Computed values

| Crystal | Space group | System | Method | Remark | Result |
|---|---|---|---|---|---|
| tetragonal AlZn2Mg5Ca2 | P4/mbm, no. 127 | - | r²SCAN | - | colour CIELAB (L*) 91; colour CIELAB (a*) 1; colour CIELAB (b*) 6; colour CIELAB (C*) 6 |
| tetragonal ordered BeS0.5Te0.5 | I-42d, no. 122 | - | HSE06 | - | energy of formation -0.78 eV/atom |
| orthorhombic CuCeBaSeS2 | Cmcm, no. 63 | - | HSE06 | - | theoretical least direct gap 2.34 eV |
| CaLiLuIn | F-43m | - | SevenNet-l3i5 (machine-learned potential) | - | longitudinal speed of sound in a polycrystal 3.328 km/s; transverse speed of sound in a polycrystal 1.658 km/s; elastic Debye temperature 186.0 K |
| hexagonal Cu2MgLa | P6_3/mmc, no. 194 | - | r²SCAN | - | theoretical band gap 0.00 eV |
| V2FeCo9 | P4/mmm | - | r²SCAN | - | wavelength (dip in reflectance) 480 nm; reflectance (dip in reflectance) 60 % |
| Bi2Te3 on BiOBr | - | - | r2SCAN+rVV10 with HSE06 band edges | this method failed a lab check: barrier for holes | hole barrier from the lower sheet into the upper -2.31 eV |
| Ag2PtF6 | R-3 | (0001) surface, ending in 3 F over Ag | r2SCAN+rVV10 | - | surface energy 0.23 J/m2 |
| C18H17NO | P-1 | - | r2SCAN+rVV10 | - | bulk modulus 13 GPa |
| Mg5Ni3O8 | R-3m | at 600 K | r2SCAN+U | - | frequency below which heat is carried in 100 nm grains (50%) 145 cm-1; frequency below which heat is carried in 100 nm grains (90%) 393 cm-1 |
| hexagonal Al3CoNb3Si2 | P-62m, no. 189 | - | PBEsol | - | density of states within about 0.2 eV of the Fermi level 0.448 states/eV per atom; shear modulus (Hill average) 86.65 GPa; Young's modulus (Hill average) 223.8 GPa; elastic constant C11 272.6 GPa; elastic constant C12 129.4 GPa; elastic constant C13 139.2 GPa |
| indium nitride (11-20) [P6_3mc]/barium titanate (110) [P4mm] junction | - | - | r2SCAN+rVV10 with HSE06 band edges | this method missed its lab check | valence offset (film less substrate) 1.60 eV; conduction offset (film less substrate) -1.00 eV |
| monoclinic VTiSrTl5S8 (100) surface | P2_1, no. 4 | - | r2SCAN+rVV10 | perhaps lowered by a distortion | surface energy 0.31 J/m2 |
| hexagonal Nb5S8 | P6_3/mmc, no. 194 | - | r²SCAN | - | volume 18.8 Å³/atom |
| monoclinic Al2FeSc8 | C2/m, no. 12 | - | r²SCAN | - | field gradient Vzz (Fe) -1.67 ×10²¹ V/m²; field gradient's asymmetry (Fe) 0.95; field gradient Vzz (Al) 0.79 ×10²¹ V/m²; field gradient's asymmetry (Al) 0.69; quadrupole coupling size (Al) 2.80 MHz; highest NQR line (Al) 0.780 MHz |
| BaNi3Ir2O12 | P-3 | - | r²SCAN | - | volume 11.8 Å³/atom |